Simulation summary

PET-MAD-S 1.6 (machine-learned potential) predicts that Ta5Mo (Cmmm) has a bulk modulus of 153 GPa.
DFT (r2SCAN) gives KTmS2 (R-3m) a bulk modulus of 50 GPa.
DFT (r2SCAN) predicts that a (11-20)-oriented Co7Ni2 surface (P-31m) (8.5 Å film) has an E_surf of 2.6 J/m^2.
r2SCAN+SOC gives holes in defect chalcopyrite HgGa2Te4 (remark: The undoped crystal's own electrons and holes change the coefficient by 10 μV/K or more up to 10¹⁸ per cm³ at 900 K, and the second set's often at heavier doping and lower temperature too. Those values hang on the gap, and on giving electrons and holes the same relaxation time. r2SCAN usually makes a gap too narrow. HSE06 gives these bands a gap of 1.25 eV) a peak thermoelectric power factor per relaxation time at 300 K for a thermopower magnitude of 100 μV/K or more of 4.6 ×10¹⁰ W/(m K² s) and a peak thermoelectric power factor per relaxation time at 600 K for a thermopower magnitude of 100 μV/K or more of 19 ×10¹⁰ W/(m K² s).
DFT (r2SCAN) gives Pt5Al (C2/m) an absorption cross section per unit volume of a small sphere in water from 400 to 700 nm of 15 μm²/μm³ and an absorption cross section per unit volume of a small sphere in water from 700 to 1350 nm of 3.2 μm²/μm³.
DFT (r2SCAN) predicts that Sr2Cu5Zn5 (Pmmm) has a bulk modulus of 78 GPa.
r2SCAN+U and HSE06 predicts that double perovskite La2CoRuO6 has a band center of the strongest IR absorption of 561 cm^-1, an IR intensity of the most intense mode of 1474 km/mol, a sum of IR intensities of 9735 km/mol and a frequency of the highest polar LO mode of 700 cm^-1.
DFT (r2SCAN) gives Mn2In2O7 (Fd-3m) an energy of the lowest non-altermagnetic order relative to the lowest altermagnetic order of -25.2 meV per magnetic atom.